First-principles data

BaNi2As4 (space group Fddd, orthorhombic); r2SCAN; unsigned quadrupole coupling constant (QCC) of Ni 6.02 MHz; highest ν_NQR(Ni) 3.17 MHz; electric field gradient (EFG) V_zz at arsenic nuclei -18.4 ×10²¹ V/m²; As-site field-gradient asymmetry parameter 0.89; unsigned quadrupole coupling constant (QCC) of As 138 MHz; highest ν_NQR(As) 77.7 MHz
perovskite KMgF3 (space group Pm-3m), +1.12% shear strain between [001] and [110]; r2SCAN; mean nearest-neighbour distance 2.148 Å; shortest Mg–neighbor distance in the first coordination shell 1.985 Å; distance from magnesium to the furthest atom in its first coordination sphere 1.985 Å
SrSbO2Cl (010) surface (space group P2_1/m, monoclinic), d_slab = 6.2 Å; HSE06; E_vac − E_VBM 5.97 eV
wolframite InTaO4 (space group P2/c, monoclinic), H_i; DD-RSH-CAM; (0/+) thermodynamic transition level above the valence band edge 5.60 eV; (0/+) thermodynamic transition level below the conduction band edge 0.90 eV; (−/0) thermodynamic transition level above the valence band edge 6.04 eV; (−/0) thermodynamic transition level below the conduction band edge 0.46 eV
CaIrIn4 (space group Pmma, orthorhombic); r2SCAN; perceptual lightness L* 83; CIELAB a* -2; CIELAB b* 0.00; CIE 1976 a,b chroma 2
ordered LiTa0.5Nb0.5O3 (space group P4mm, tetragonal); r2SCAN (remark: signs depend on the cell's orientation); linear electrooptic coefficient r51 (ionic term) 15.6 pm/V; linear electrooptic coefficient r33 (ionic term) 9.08 pm/V; linear electrooptic coefficient r13 (ionic term) 4.86 pm/V
Y3ZnGa2 (space group I4/mmm, tetragonal), I4/mmm site ordering, fraction of unlike pairs = 56%; PBEsol; electronic DOS in a window of about ±0.4 eV centered on the Fermi energy 0.593 states/eV per atom; energy relative to the P4/mmm ordering -4.972 meV/atom
cubic Gd2O3(110) deposited on cubic MgSe2(110); r2SCAN+rVV10 with HSE06 band edges (remark: 4f levels left out); valence-band offset (film minus the substrate) -1.98 eV; conduction-band offset (film minus the substrate) 0.75 eV
Zr2Cu deposited on InGaAs2(110); r2SCAN with HSE06 band edges (remark: this method failed its lab check); n-type barrier height 0.02 eV; p-type barrier height 0.50 eV
SrTiO3 (space group R-3c, rhombohedral), V_Ti, in the growth limit that most favours this defect; r2SCAN with HSE06 band edges (remark: further charges may be stable; By its imaginary polar vibration the perfect crystal would distort at 0 K, and these numbers are for the undistorted form); formation energy (charge +2, Fermi level at VBM) 3.36 eV; formation energy (charge +1, Fermi level at VBM) 4.26 eV; formation energy (charge 0, Fermi level at VBM) 5.40 eV; formation energy (charge -1, Fermi level at VBM) 6.79 eV; formation energy (charge -2, Fermi level at VBM) 8.43 eV; formation energy (charge -4, Fermi level at VBM) 9.74 eV
La8MgHf4O20 (space group Pm, monoclinic); r2SCAN; n(O 2p) per atom summed over filled states 4.8; normalized first moment of the occupied O 2p projected density of states about the VBM -4.84 eV
Tl2Zr3S6 (space group C2/m); r2SCAN; atomic volume 24.6 Å3/atom
CuP2O6 (space group C2/c, monoclinic); r2SCAN; shear elastic modulus 32.2 GPa; Young modulus 81.4 GPa; Poisson's ratio σ 0.26; mass density 3.42 g cm⁻³; hydrostatic bulk modulus 47.8 GPa; Ranganathan–Ostoja-Starzewski anisotropy index 2.1
SrCaSn (space group Pnma, orthorhombic); HSE06 with spin–orbit coupling; electrical conductivity per relaxation time σ/τ of the undoped material at 300 K 7.3e-06 ×10¹⁸ per Ω m s; electrical conductivity per relaxation time σ/τ of the undoped material at 600 K 0.0098 ×10¹⁸ per Ω m s; electrical conductivity per relaxation time σ/τ of the undoped material at 900 K 0.14 ×10¹⁸ per Ω m s
Ni3Ga2S2 (space group R-3m, rhombohedral); r2SCAN; unsigned quadrupole coupling constant (QCC) of S 3.75 MHz; highest ν_NQR(S) 1.88 MHz
C2H12N2O7P2 (space group P-1, triclinic); r2SCAN+rVV10; ΔH_f -1.08 eV per atom